Calculated properties

Measurements on SiO2 (phase not stated) find a surface electron affinity of 0.9 eV. Calculations on a (0001)-oriented surface of α-quartz silicon dioxide (7.3-Å-thick slab) with DFT-PBEsol yield an E_vac − E_CBM of 4.92 eV.